{"compound": "spinel magnesium thioindate", "system": "temperature: 600, doping: 19", "method": "a constant relaxation time in r²SCAN with spin-orbit coupling", "CRTA Seebeck coefficient α at 600 K for 10¹⁹ cm⁻³ electron doping [μV K⁻¹]": -364, "CRTA Seebeck coefficient α at nh = 10¹⁹ cm⁻³ and T = 600 K [μV K⁻¹]": 636}